Ag₆Au₅Cu(001) slab (space group Immm), 6.0 Å film
functional: HSE
workfunction: 4.46 eV

SeTi₃(100) slab (space group I4̄), 10.1 Å film
functional: r2SCAN+SOC
workfunction: 3.26 eV

Gd₂HN(101̄4) slab (space group R3̄m)
functional: r²SCAN
workfunction: 2.90 eV

FeMnNiPd(112̄0) slab (space group P3m1), 3.8 Å film
functional: r²SCAN
workfunction: 4.06 eV

BeCu₂GeTe₄(103) slab (space group I4̄), Te termination above Cu, Te and Ge
functional: r2SCAN+rVV10
workfunction: 5.24 eV

Al₂CoCu(110) slab (space group Fm3̄m), 6.1 Å film
functional: MVS
workfunction: 4.73 eV

CaCu5-type Pt₅Sr(202̄1) slab
functional: r2SCAN+rVV10
workfunction: 4.32 eV

Sc3FeSi3 (space group C2/m), (001) surface, ending in Sc over Si
functional: r²SCAN
workfunction: 3.53 eV